Simulation summary

With TM, we obtain for orthorhombic Ga2CoTi (001) [Cmcm] (film thickness 9.2 Å) a WF of 4.3 eV.
With r²SCAN, we obtain for hexagonal InLa2 (0001) [P-6m2] (top layer La, then LaIn) a WF of 2.2 eV.
Calculations on tetragonal Zn3CuNi2 (001) [P4/mmm] (top layer Zn, then Ni, Zn and Ni) with r²SCAN yield a WF of 3.9 eV.
Calculations on monoclinic Ti8C2N3 (110) [C2/m] (film thickness 5.1 Å) with r²SCAN yield a WF of 3.5 eV.
With r²SCAN, we obtain for the (001) surface of Pd8In2Se [P4/mmm] (ending in half a plane of Se over 2 Pd) a WF of 5.2 eV.
Calculations on the (111) surface of L12 Pt3In [Pm-3m] (6.9 Å film) with GGA-PBEsol yield a WF of 5.1 eV.
Calculations on tetragonal Bi2ZnBa (101) [I4/mmm] (top layer Bi, then Zn) with r2SCAN+rVV10 yield a WF of 3.3 eV.
With r²SCAN, we obtain for monoclinic MnMo2V6 (001) [C2/m] (film thickness 12.6 Å) a WF of 3.6 eV.